Computed values

r²SCAN predicts that Sc3RhSi3 in #12 has an unscreened Drude plasma energy of 2.48 eV, a smallest principal value of unscreened ħω_p of 2.31 eV, a lowest plasmon energy ħω_pl of 17.00 eV, an opaque-surface solar absorptance α_sol of 50 %, a daylight transmittance of a 10 nm film of 30 % and an energy width ΔE of the hyperbolic window of 0.00 eV.
r²SCAN predicts that Ba2SrMgSe4 in #10 has a direction-averaged hole mass mh (harmonic mean) of 0.478 mₑ.
GGA-PBEsol gives the V_{Si}⁰ defect (5-fold site) in Ca2Pt4SnSi3 in #115 (30 atoms per supercell, pure elements as reference) a formation enthalpy of 2.53 eV.
r²SCAN gives Sc2InS in #160 a ρ(300 K) of 32.7 μΩ·cm.
r²SCAN predicts that Zr6MoWN12 in Cm (+1% uniaxial strain along [010]) has a V/N of 12.6 Å³ per atom.
r2SCAN+U predicts that K4VF6 in R-3c has an average Bader charge of K of 0.88 e, an average Bader charge of V of 1.58 e and an average Bader charge of F of -0.85 e.
r2SCAN+rVV10 gives Rb4Pr3BiS8 in R-3m (remark: 4f levels left out) a ΔE_hull of 0.0 meV atom⁻¹, a mass density of 4.36 g cm⁻³ and a SOC-corrected formation energy of -1.801 eV atom⁻¹.
r²SCAN gives orthorhombic ZnSiN2 in Pna21 a mean linear expansion coefficient α at 100 K of 1.2 ppm/K, a mean linear expansion coefficient α at 200 K of 3.0 ppm/K, a mean linear expansion coefficient α at room temperature of 4.2 ppm/K, a mean linear expansion coefficient α at 400 K of 5.1 ppm/K, a mean linear expansion coefficient α at 500 K of 5.6 ppm/K and a mean linear expansion coefficient α at 700 K of 6.2 ppm/K.
r2SCAN + SOC gives BiZnO2F in #99 a Seebeck coefficient along a at zero doping and T = 900 K of -175 μV K⁻¹ and an intrinsic Scc(900 K) of -827 μV K⁻¹.
r2SCAN + SOC predicts that Fe3Pd12Cu in P4/mmm has a magnetocrystalline anisotropy constant of -0.24 MJ/m³, a magnetic anisotropy energy (MAE) of -0.11 meV per magnetic atom and a spin contribution to the magnetization of 0.72 T.
r²SCAN gives Ag2HgSiSe3S in #8 a refractive index for light polarized at θ = 33° from z and φ = 0° from x of 2.732, a refractive index for light polarized at θ = 57° from z and φ = 180° from x of 2.811 and a n (E ∥ b) of 2.994.
r²SCAN predicts that Zr2WMn3 in #166 has a W–Mn nearest-neighbor distance of 2.52 Å and a Zr–Mn nearest-neighbor distance of 2.95 Å.
r²SCAN gives LaPd2Ge2 in #139 a root-mean-square displacement of lanthanum along the c axis at 298 K of 0.089 Å, a r.m.s. amplitude of thermal vibration of La transverse to the c-axis at T = 298 K of 0.082 Å, a root-mean-square displacement of palladium along the c axis at 298 K of 0.095 Å, a r.m.s. amplitude of thermal vibration of Pd transverse to the c-axis at T = 298 K of 0.120 Å, a root-mean-square displacement of germanium along the c axis at 298 K of 0.092 Å and a r.m.s. amplitude of thermal vibration of Ge transverse to the c-axis at T = 298 K of 0.100 Å.
rev-vdW-DF2 gives CdSnSTe in #11 a calculated electronic band gap of 0.00 eV.
r²SCAN gives K3InPu2O9 in #164 a saturation magnetic polarisation Js of 0.10 T.
HSEsol gives AlB4N5 in #44 (biaxial ε∥ = +1%, (001) plane) a calculated minimum vertical band gap of 4.558 eV.